Within r²SCAN, tetragonal MnCoGe₄ (I4/m, no. 87) is found to have an energy above the hull (EAH) of 163 meV/atom, an atomisation energy per atom of 3.87 eV/atom, a N(EF) of 0.23 per eV per atom, an unrenormalised electronic heat capacity coefficient of 3.24 mJ/(mol K²) and a density of 7.40 g/cm3.
rhombohedral Cu₃Pt₃Se₈ (R3̄m, no. 166) was studied in r²SCAN, where its energy above the hull (EAH) equals 29 meV/atom, its atomisation energy per atom equals 3.83 eV/atom, its N(EF) equals 0.28 per eV per atom, its unrenormalised electronic heat capacity coefficient equals 9.2 mJ/(mol K²), its density equals 7.92 g/cm3 and its formation energy with SOC equals -0.329 eV/atom.
La2Co4GaGe3 (P-4m2) was studied in r²SCAN, where its energy above the hull (EAH) equals 92 meV/atom, its atomisation energy per atom equals 4.56 eV/atom, its N(EF) equals 0.69 per eV per atom, its unrenormalised electronic heat capacity coefficient equals 16.2 mJ/(mol K²) and its density equals 7.68 g/cm3.
orthorhombic InCuHfSe₃ (Cmcm, no. 63) was studied in GGA-PBEsol, where its frequency of the lowest Γ-point optical mode (negative values denote imaginary frequencies) equals 31.28 cm^-1, its mean coefficient of linear thermal expansion at T = 300 K equals 23.73 ppm/°C, its overall Grueneisen parameter (T = 300 K) equals 1.584, its Cp(300 K) equals 149.46 J/(mol K) and its S_298.15 equals 255.36 J/(mol K).